Simulation summary

Rb₂NbSeCl₅ [No. 107] by HSE06 -> cell length a 7.244 Å, c 10.50 Å, theoretical density 3.136 g/cm^3, ⟨d_NN⟩ 2.675 Å